First-principles data

rhombohedral Al2BaSb2O7 [R32, No. 155], Sb-on-Al antisite, at the defect's most favorable μ limit by r²SCAN with HSE06 band edges (remark: further charges may be stable) => energy of formation for net charge +2 with the electron chemical potential at the VBM -1.45 eV, energy of formation for net charge +1 with the electron chemical potential at the VBM -0.36 eV, energy of formation for net charge 0 with the electron chemical potential at the VBM 1.14 eV
orthorhombic Y2Se2S [Immm, No. 71] by r²SCAN+rVV10 => modulus of rigidity (G) 28.3 GPa, Young's modulus (Y) 71.5 GPa, Poisson's ratio 0.26, mass per unit volume 4.45 g cm⁻³, modulus of hydrostatic compression 47.3 GPa, universal anisotropic index 2.1
tetragonal Ir4TbB4 [P42/n, No. 86] by r²SCAN => interband imaginary permittivity ε″ at 0.5 eV 46, interband imaginary permittivity ε″ at 0.75 eV 32, interband imaginary permittivity ε″ at 1 eV 18, interband imaginary permittivity ε″ at 1.25 eV 18, interband imaginary permittivity ε″ at 1.5 eV 17, interband imaginary permittivity ε″ at 2 eV 18
rhombohedral LiK2SbBr6 [R-3, No. 148] by r²SCAN+rVV10 => average Bader volume of K 23.4 Å^3, average Bader volume of Li 3.9 Å^3, average Bader volume of Sb 20.0 Å^3, average Bader volume of Br 39.9 Å^3
rhombohedral Ga4InN2As3 [R3m, No. 160] by N12 => cell volume per atom 18.7 A^3/atom
AuZrAsO5 [C2/c] by r²SCAN+rVV10 => cell volume per atom 14.6 A^3/atom
tetragonal SnHgAs2 [I-42d, No. 122] by r²SCAN+rVV10 => spectral reflectance R(λ) at 450 nm 37 %, spectral reflectance R(λ) at 550 nm 36 %, spectral reflectance R(λ) at 633 nm 40 %, spectral reflectance R(λ) at 650 nm 42 %
orthorhombic RuTiZrPb3O9 [Amm2, No. 38], (100) biaxial strain, ε = +2.4% by r²SCAN => magnetization M 0.13 μB per atom
orthorhombic AlLaO3 [Imma, No. 74] by r²SCAN with spin–orbit coupling => spin splitting of the valence band 0.00 meV, linear-in-k valence-band spin-splitting parameter 0.00 eV Å, conduction-band spin splitting Δc 0.00 meV, linear spin-splitting coefficient of the conduction band 0.00 eV Å
tetragonal VTa3Sr4O12 [P4/mnc, No. 128] by r²SCAN => E_form -3.19 eV per atom
monoclinic CuP2TeO8 [P21/m, No. 11] by r²SCAN shifted to the HSE06 gap => 589 nm refractive index along an indicatrix axis inclined at 34° to a 1.71, refractive index at 589 nm at 47° to the c axis 1.87, real part of the refractive index at 589 nm with the electric field 4° off the b axis 1.90
juangodoyite Na2Cu(CO3)2 [P21/c] by r²SCAN => stiffness matrix element C11 62.0 GPa, stiffness matrix element C12 43.7 GPa, stiffness matrix element C13 30.9 GPa, stiffness matrix element C22 104 GPa, stiffness matrix element C23 56.3 GPa, stiffness matrix element C33 72.4 GPa